DFT results

According to r2SCAN+rVV10, Ge3N4 in I-43d has a cell volume V of 319.8 Å³ and a number of atoms in the cell of 28.

At the PET-MAD-S 1.6+D3(BJ) (machine-learned potential) level, BaPBiO6 in P312 shows a cell volume V (9 atoms) of 130.4 Å³ and a volume per atom of 14.49 Å³.

According to r2SCAN, AlHf2 in P63/mmc has a cell volume V of 118.4 Å³ and a number of formula units Z of 2.

According to r2SCAN, Lu3SeP2 in Immm has a cell volume V (Z = 2) of 256.1 Å³.

According to r2SCAN, Cd2PbRb2Te4 in C2/m has a cell volume V (Z = 2) of 675.6 Å³.

At the r2SCAN level, In4AuAg15 in P4/mmm shows a cell volume V of 363.0 Å³ and a number of formula units Z of 1.

At the r2SCAN level, CuFe3MgAs4 in P-43m shows a cell volume V (Z = 1) of 186.6 Å³ and a volume per atom of 20.73 Å³.

According to r2SCAN, GdZnGe in P63/mmc has a cell volume V of 247.0 Å³ and a number of formula units Z of 4.

According to PBEsol, Zr2PtPdSi2 in Pmn21 has a cell volume V (12 atoms) of 192.8 Å³.

According to PBEsol, SnAlCo2 in I4/mmm has a cell volume V of 419.1 Å³, a number of formula units Z of 8 and a volume per atom of 13.10 Å³.

At the r2SCAN+rVV10 level, NaRb2SbCl6 in I4/m shows a cell volume V (20 atoms) of 581.6 Å³.

At the PBEsol level, Y2Sc4O9 in R3 shows a cell volume V (hexagonal axes, 45 atoms) of 527.7 Å³.